compound  space group  theory  result
orthorhombic Zr2PdSi2  Immm, no. 71  DFT (PBEsol)  unit cell volume 166.4 Å³; number of atoms in the cell 10
NaZr4Te2Se6  C2/m  r2SCAN meta-GGA  unit-cell volume (Z = 2) 758.2 Å³
orthorhombic Sc6InGaN8  Immm, no. 71  DFT-LDA  cell volume V 347.4 Å³; number of atoms in the cell 32
tetragonal CaPbTi2O6  P4/mmm, no. 123  RPBE  cell volume (10 atoms) 124.1 Å³